| crystal | space group | theory | remark | result |
|---|---|---|---|---|
| Fr₂HgPoS | P2₁/m | r²SCAN+rVV10 | - | E above hull 0.0 meV/atom; mass per unit volume 6.56 g/cc; heat of formation with spin-orbit effects included -0.846 eV per atom |
| C19H11Br2NO | P-1 | r²SCAN+rVV10 | - | E above hull 252 meV/atom; cohesive energy 5.39 eV per atom; mass per unit volume 1.90 g/cc |
| BaCu₂MnCl₈ | C2/m | r²SCAN+U+rVV10 | - | E above hull 93 meV/atom; mass per unit volume 3.29 g/cc |
| Rb₂Te₅ | C2/m | r²SCAN+rVV10 | - | E above hull 0.0 meV/atom; cohesive energy 2.67 eV per atom; mass per unit volume 4.94 g/cc; heat of formation with spin-orbit effects included -0.639 eV per atom |
| Cs₄CaPu₃O₁₂ | R-3 | r²SCAN+U | - | E above hull 47 meV/atom; mass per unit volume 7.24 g/cc |
| LuVO₃ | Pnma | r²SCAN+U | - | E above hull 0.0 meV/atom; mass per unit volume 8.31 g/cc |
| UH₄C₈O₆ | P-1 | r²SCAN+rVV10 | - | E above hull 165 meV/atom; cohesive energy 5.94 eV per atom; mass per unit volume 3.31 g/cc; heat of formation with spin-orbit effects included -0.989 eV per atom |
| AcGaAlH | P3m1 | r²SCAN | - | E above hull 0.0 meV/atom; cohesive energy 3.71 eV per atom; mass per unit volume 6.77 g/cc; heat of formation with spin-orbit effects included -0.633 eV per atom |
| IrICl₂ | P-1 | r²SCAN+rVV10 | - | E above hull 12 meV/atom; cohesive energy 3.49 eV per atom; mass per unit volume 6.23 g/cc; heat of formation with spin-orbit effects included -0.564 eV per atom |
| FrYbI3 | Cmcm | r²SCAN+rVV10 | - | E above hull 0.0 meV/atom; mass per unit volume 5.94 g/cc; heat of formation with spin-orbit effects included -1.716 eV per atom |
| C₁₀H₁₂N₂O₄S | P-1 | r²SCAN+rVV10 | - | E above hull 210 meV/atom; cohesive energy 4.78 eV per atom; mass per unit volume 1.58 g/cc |
| Sc₂At₃ | C2/m | r²SCAN+rVV10 | One compound that might be among its lowest competing phases, Sc12At25 (structure by analogy, space group P-1, with 74 atoms in its primitive cell), went uncalculated, so the energy above the hull may be too low | E above hull 0.0 meV/atom |
| Rb₆Te₂O₉ | C2/c | r²SCAN | - | E above hull 0.0 meV/atom; cohesive energy 3.59 eV per atom; mass per unit volume 4.28 g/cc; heat of formation with spin-orbit effects included -1.552 eV per atom |
| CoCl₂·H₂O | Pna2₁ | r²SCAN+U+rVV10 | - | E above hull 0.0 meV/atom; mass per unit volume 2.87 g/cc |
| AgS2 | C2/m | r²SCAN+rVV10 | - | E above hull 91 meV/atom; cohesive energy 3.11 eV per atom; mass per unit volume 4.55 g/cc |
| Rb₂NaBiAt₆ | Fm-3m | r²SCAN+rVV10 | - | E above hull 77 meV/atom; mass per unit volume 5.67 g/cc; heat of formation with spin-orbit effects included -0.809 eV per atom |